Calculated properties

Calculations on Ca2IrPd3As4 (space group No. 115) with r²SCAN yield a reflectance at 450 nm of 32 %, a reflectance at 550 nm of 49 %, a reflectance at 633 nm of 62 % and a reflectance at 650 nm of 63 %.
Calculations on Mg at the Cu position in AgCuAl2O4 (space group No. 187) (Δμ at the growth limit of lowest defect ΔHf) with r2SCAN with HSE06 band edges yield a formation energy at the VBM for charge state +1 of 1.51 eV and a formation energy at the VBM for charge state 0 of 3.73 eV.
With r2SCAN+rVV10, we obtain for Rb2ZrSe3 (space group Cmcm) an EFG Vzz (Rb) of -3.20 ×10²¹ V/m², a Rb-site field-gradient asymmetry parameter of 0.93, a Rb quadrupolar coupling constant CQ (absolute value) of 10.3 MHz, a highest ν_NQR(Rb) of 5.87 MHz, an EFG Vzz (Zr) of 3.27 ×10²¹ V/m² and a Zr-site field-gradient asymmetry parameter of 0.91.
Calculations on Mg5Pd2Ag (space group No. 55) with r²SCAN yield an imaginary dielectric function ε2 (interband only) at 3 eV of 6.3 and an imaginary dielectric function ε2 (interband only) at 5 eV of 2.8.